Compound, Symmetry, Functional, Remark, CBM effective mass [m_0], experiment
H₈P₂ClF, F4̄3m, vdW-DF3-opt1, -, 0.76, -
BaSrHfS₄, Cmmm, r²SCAN, doubtful, 0.27, -
KVO(AsO₄), Pna2₁, r²SCAN+U, -, 5.30, -
SrLaMnTaO₆, Pc, r²SCAN+U, -, 3.70, -
B2 potassium chloride, Pm3̄m, r²SCAN+rVV10, -, 0.41, "KCl (phase not stated): electron mass = 0.922 m_e (polaron mass, at 5 K or lower, cyclotron resonance)"
C₃H₂₀N₄S₁₀, Fmm2, LDA, -, 1.10, -
NaBa2AlP3, C2/m, r²SCAN+rVV10, -, 0.55, -
MgZn₅S₃Te₃, P3m1, GLLB-SC, -, 0.18, -
HgWO4, I41/a, r²SCAN, -, 0.58, -
GaAsO4, I41/amd, PBEsol, -, 0.20, -
GaAsO3, Pcca, r²SCAN, -, 0.54, -
Fr₂AgMoCl₆, Fm3̄m, r²SCAN+U+rVV10, -, 0.53, -